| formula | space group | case | method | remark | result |
|---|---|---|---|---|---|
| BaO3 | Aea2 | (010) surface, ending in O over BaO, from the bulk band edges | r2SCAN meta-GGA | - | surface ionization energy 4.82 eV |
| monoclinic Cl2 Sn3 Te2 | C2/m, no. 12 | - | r²SCAN+rVV10 | - | electron band mass 0.17 m_0 |
| La3TiAs5 | P63/mcm | holes | HSE06 with spin–orbit coupling | - | maximum S²σ/τ at room temperature 2.7 ×10¹⁰ W/(m K² s); maximum S²σ/τ at 600 K 7.7 ×10¹⁰ W/(m K² s); maximum S²σ/τ at 900 K 13 ×10¹⁰ W/(m K² s) |
| monoclinic C12H8Br2O2S | C2/c, no. 15 | - | r²SCAN+rVV10 | - | electron band mass 3.30 m_0 |
| monoclinic C22H28N2O2S2 | C2, no. 5 | - | r²SCAN+rVV10 | - | electron mass parallel to the c-axis 0.63 m_0 |
| tetragonal Ag4 Co1 Fe1 Pd6 | I4/mmm, no. 139 | - | PET-OMat-S (machine-learned potential) | not the ground state | volume 15.5 A^3/atom |
| monoclinic Fe1 Sc1 Zr1 | C2/m, no. 12 | - | r2SCAN meta-GGA | - | volume 19.8 A^3/atom |
| tetragonal Cu2 Si1 Te4 Zn1 | I-4, no. 82 | - | r2SCAN meta-GGA | - | total magnetic moment per atom 0.00 μB/atom |
| CePdZn | Pnma | - | r2SCAN meta-GGA | - | total magnetic moment per atom 0.39 μB/atom |
| RbCuCoTe2 | I-4m2 | on the lattice of RbCuMnTe2 | DFT (PBEsol) | - | total magnetic moment per atom 0.43 μB/atom |
| β-strontium cyanamide | - | - | r²SCAN0 | - | theoretical E_gap 5.23 eV |
| rhombohedral F6 Ge4 S1 | R3, no. 146 | - | HSE06+D3(BJ) | - | elastic modulus C33 10.42 GPa; elastic modulus C44 7.77 GPa; ν_VRH 0.296 |
| monoclinic Ag1 Na2 Se6 U2 | C2/m, no. 12 | - | HSE06 hybrid DFT | - | theoretical direct band gap 0.52 eV |
| tetragonal B1 Ca1 Cu2 Zn2 | P4/mmm, no. 123 | - | DFT (PBEsol) | doubtful: two programs disagree under PBEsol; without LO-TO splitting | ω_max(Γ) 580 cm^-1 |
| monoclinic Ba3 Bi2 O16 P4 | C2/c, no. 15 | - | r²SCAN shifted to the HSE06 gap | - | direct optical absorption onset E_onset at 1 μm⁻¹ 5.60 eV; theoretical offset of the absorption onset above the band gap 0.06 eV; direct optical absorption onset E_onset at 10 μm⁻¹ 5.77 eV; direct contribution to the absorption coefficient at 589 nm 0.00 per μm; maximum theoretical PV efficiency for a 0.5-micrometer-thick absorber (direct absorption only) 0.0 % |
| Mg2FeO4 | Cmmm | - | HSE06 hybrid DFT | - | theoretical E_gap 3.06 eV |
| Na3Ag3Sb2 | R-3m | - | r²SCAN with spin–orbit coupling | - | spin-orbit-induced spin splitting in the valence band 0.00 meV; linear-in-k valence-band spin-splitting parameter 0.00 eV Å; conduction-electron spin splitting 0.00 meV; conduction-band spin-splitting constant α 0.00 eV Å |
| tetragonal As4 Mn1 Rh3 Sr2 | P-4m2, no. 115 | - | r2SCAN meta-GGA | - | modulus of the manganese nuclear quadrupole coupling e²Qq/h 13.3 MHz; highest NQR transition frequency for Mn 3.83 MHz |
| hexagonal Cu2 Ni12 Si7 | P-6, no. 174 | - | r2SCAN meta-GGA | - | 3d orbital population per Ni atom (occupied states) 8.9; mean energy of the filled nickel 3d states measured from the Fermi level -2.35 eV; 3d orbital population per Cu atom (occupied states) 9.7; mean energy of the filled copper 3d states measured from the Fermi level -3.46 eV; 3p orbital population per Si atom (occupied states) 3.1; mean energy of the filled silicon 3p states measured from the Fermi level -5.01 eV |
| orthorhombic Ca1 Ge1 | Cmcm, no. 63 | biaxially strained by +3% in the (001) plane | r²SCAN+SOC | doubtful | mean Fermi velocity ⟨vF⟩ 3.881 10⁵ m/s |
| orthorhombic Ca2 La3 Ru1 | Immm, no. 71 | - | r2SCAN meta-GGA | metallic, and in good metals electrons carry most of the heat | Pugh ratio (K/G) 1.80; longitudinal wave velocity 2.93 km s⁻¹; vt 1.65 km s⁻¹; average sound velocity 1.84 km s⁻¹; Debye temperature TD 163 K; amorphous limit of the lattice thermal conductivity 0.31 W/(m K) |
| orthorhombic B3 Ru2 Sc1 | Cmcm, no. 63 | - | r2SCAN meta-GGA | metallic, and in good metals electrons carry most of the heat | Pugh ratio (K/G) 1.65; longitudinal wave velocity 7.97 km s⁻¹; vt 4.61 km s⁻¹; average sound velocity 5.12 km s⁻¹; Debye temperature TD 695 K; amorphous limit of the lattice thermal conductivity 2.0 W/(m K) |
| KHgNiCl6 | C2 | - | r²SCAN+U+rVV10 | - | effective valence band density of states (300 K) 1.5e+20 per cm³; separation of the two highest valence bands in the VBM spin channel 0.12 eV; E_VBM − E_VBM(opposite spin) 0.11 eV |
| triclinic Al2 Se3 Te1 Zn1 | P1, no. 1 | absolute temperature 300 K | r²SCAN+rVV10 | - | a-axis lattice thermal conductivity of a single 100 nm grain 3.9 W/(m K); intragranular κ_lat along the b axis (grain size 100 nm) 3.9 W/(m K); κL along c in a single 100 nm grain 4.5 W/(m K) |